Simulation summary

According to r²SCAN+U, Ni5MnO4(BO3)2 in Pmc21, orthorhombic has a Mn magnetic moment of 3.27 μ_B.
At the r2SCAN level, Ti3Cu2 in I4/mmm shows a small-sphere absorption in water over the 400–700 nm range of 13 μm²/μm³ and a small-sphere absorption in water over the 700–1350 nm range of 5.0 μm²/μm³.